Q: What does PET-OMat-S (machine-learned potential) give for rhombohedral Ga2SrP2 (R-3m)?
A: The unit cell volume (hexagonal axes, 15 atoms) is 343.4 Å³.

Task: estimate the PBEsol result for tetragonal PbZrHfSiO8 (I-4m2).
Answer: unit-cell volume (Z = 2) 295.5 Å³

Task: estimate the r2SCAN result for CsCl-type CsBr.
Answer: cell volume V (2 atoms) 80.84 Å³ and volume per atom 40.42 Å³

Task: estimate the PBEsol result for monoclinic LiN3 (C2/m).
Answer: cell volume V (8 atoms) 85.04 Å³

Q: What does r2SCAN give for tetragonal AlHg2AgS4 (I-42m)?
A: The unit cell volume is 376.6 Å³ and the number of formula units Z is 2.

Q: What does PET-OMat-S (machine-learned potential) give for orthorhombic TaCrSe4 (Cmmm)?
A: The cell volume V is 271.8 Å³ and the number of formula units Z is 2.

Task: estimate the rVV10 result for orthorhombic AlBNP (Amm2).
Answer: volume of the conventional unit cell 379.0 Å³ and number of formula units Z 6

Q: What does r2SCAN give for trigonal YScN2 (P-3m1)?
A: The conventional cell volume (Z = 3) is 156.6 Å³.

Q: What does r2SCAN give for cubic HgTe (F-43m)?
A: The volume of the conventional unit cell (Z = 4) is 284.8 Å³.

Q: What does PBE give for cubic perovskite AlYO3?
A: The cell volume (5 atoms) is 51.37 Å³ and the volume per atom is 10.27 Å³.

Q: What does r2SCAN give for orthorhombic TaDy3O7 (C2221)?
A: The unit-cell volume (44 atoms) is 583.4 Å³.

Q: What does r2SCAN give for tetragonal Ru6FeW (P4/mmm) (remark: not the ground state)?
A: The unit cell volume (Z = 1) is 109.5 Å³.